Calculated properties

Crystal, Symmetry, Case, Theory, Result, experiment
tetragonal Ni12In2AlGa, I4/mmm, -0.8% biaxial strain in the (001) plane, PBEsol+DMFT, electronic heat capacity coefficient γ 92.05 mJ/(mol K²), -
tetragonal CuAsSe4, I-4, -, PBEsol+DMFT, electronic heat capacity coefficient γ 11.406 mJ/(mol K²), -
orthorhombic YPtSn3, Cmmm, -, r2SCAN meta-GGA, energy above hull 123 meV/atom; cohesive energy 4.50 eV/atom; states at Fermi level 0.26 per eV per atom; unenhanced Sommerfeld coefficient 3.10 mJ/(mol K²); density 8.56 g/cm³; formation energy with spin-orbit coupling -0.574 eV/atom, -
rhombohedral Sc6SbO12, R-3, -, r2SCAN meta-GGA, energy above hull 52 meV/atom; cohesive energy 6.50 eV/atom; states at Fermi level 0.41 per eV per atom; unenhanced Sommerfeld coefficient 18.1 mJ/(mol K²); density 4.48 g/cm³; formation energy with spin-orbit coupling -3.297 eV/atom, -
alpha-cristobalite GaPO4, -, -, r2SCAN meta-GGA, lowest optical phonon at the zone centre (negative if imaginary) 68.75 cm⁻¹; mean linear thermal expansion coefficient at 300 K 15.58 10⁻⁶/K; mean Grüneisen parameter at 300 K 0.457; heat capacity at constant pressure at 300 K 96.36 J/(mol K); entropy at 298.15 K 105.18 J/(mol K), "GaPO4 (alpha-quartz type, P3121): heat capacity = 92.4 J/(mol K) (single crystal, 298 K); GaPO4 (high cristobalite, cubic, F-43m): linear thermal expansion coefficient = 7.17 10⁻⁶/K (above transition at 605 C, high-temperature XRD); GaPO4 (trigonal, P3121): standard entropy = 104 J/(mol K)"
monoclinic Y4GaAsSe2, P2/m, -, r2SCAN meta-GGA, energy above hull 33 meV/atom; cohesive energy 5.09 eV/atom; states at Fermi level 0.20 per eV per atom; unenhanced Sommerfeld coefficient 3.84 mJ/(mol K²); density 5.51 g/cm³, -
orthorhombic MgNiAl2, Cmcm, -, r2SCAN meta-GGA, energy above hull 39 meV/atom; cohesive energy 3.76 eV/atom; states at Fermi level 0.33 per eV per atom; unenhanced Sommerfeld coefficient 3.12 mJ/(mol K²); density 3.66 g/cm³, -
Y3Zn2Al, P4/mmm, -, r2SCAN meta-GGA, energy above hull 6 meV/atom; cohesive energy 3.56 eV/atom; states at Fermi level 0.72 per eV per atom; unenhanced Sommerfeld coefficient 10.26 mJ/(mol K²); density 5.13 g/cm³, -